Simulation summary

* TiNb2Mo2Co [I4/mmm, #139]: r2SCAN conventional cell volume 373.0 Å³, number of atoms in the cell 24, volume per atom 15.54 Å³
* Ba2Ag4Sn3Bi [P-4m2, #115]: PBEsol conventional cell volume 264.8 Å³, number of atoms in the cell 10
* ScPtC2 [P4/nmm, #129]: optB88-vdW conventional cell volume (Z = 2) 100.4 Å³
* Cs4BiTaF12 [P-3m1, #164]: SevenNet-0+D3(BJ) (machine-learned potential) conventional cell volume 404.9 Å³, number of formula units Z 1, volume per atom 22.49 Å³
* Li4CuAgSb2 [I-42d, #122]: r2SCAN+rVV10 conventional cell volume (Z = 4) 531.2 Å³
* RbFe2O3(OH) [Ama2, #40]: PBE conventional cell volume 490.2 Å³, number of formula units Z 4
* Ni12AlP3 [P4/mmm, #123]: PBEsol conventional cell volume (16 atoms) 166.4 Å³, volume per atom 10.40 Å³
* Mn3Fe3Si2P [P-62m, #189]: r2SCAN conventional cell volume (Z = 1) 105.9 Å³